Calculations on Ti7Co6 (R-3m) with r²SCAN yield an E above hull of 157 meV atom⁻¹, an atomization energy per atom of 4.92 eV per atom, a DOS at the Fermi level of 0.79 per eV per atom, a bare Sommerfeld coefficient of 24.1 mJ/(mol K²) and a density of 6.65 g/cc.